Simulation summary

NaScGeS4 (space group Pnma)
functional: r2SCAN+rVV10
volume of the unit cell: 614.6 Å³
number of atoms in the cell: 28
volume per atom: 21.95 Å³

RuCoPtSi6 (space group I4mm)
functional: PET-OMat-S (machine-learned potential)
volume of the unit cell (Z = 2): 265.6 Å³

BiInS3 (space group Cm)
functional: SCAN+rVV10
volume of the conventional unit cell (10 atoms): 240.4 Å³

In4AlP3Sb2 (space group Imm2)
functional: PBEsol
unit-cell volume (20 atoms): 554.5 Å³
volume per atom: 27.73 Å³

In2CrF4 (space group I4/mmm)
functional: r2SCAN
volume of the unit cell: 245.0 Å³
number of formula units Z: 2
volume per atom: 17.50 Å³

ZnAl4 (space group R-3m)
functional: PBE
unit cell volume (hexagonal axes): 243.8 Å³
number of atoms in the cell: 15

Zn4Si2O7(OH)2·H2O (space group Imm2)
functional: revTPSS
unit cell volume (Z = 2): 471.2 Å³

Fe2Mn (space group I4/mmm)
functional: MACE-MPA-0 (machine-learned potential)
volume of the conventional unit cell (6 atoms): 65.69 Å³

IrAu (space group Pm-3m)
functional: r2SCAN
unit-cell volume: 31.99 Å³
number of atoms in the cell: 2
volume per atom: 15.99 Å³

La8P8Se7S (space group Pm)
functional: PET-OMAD-S+D3(BJ) (machine-learned potential)
cell volume V: 554.8 Å³
number of formula units Z: 1
volume per atom: 23.12 Å³

Ir3CuAl3 (space group R3m)
functional: r2SCAN
volume of the unit cell (hexagonal axes): 296.1 Å³
number of atoms in the cell: 21

MoPt3P5 (space group Pca21)
functional: r2SCAN+rVV10
cell volume (Z = 8): 1117 Å³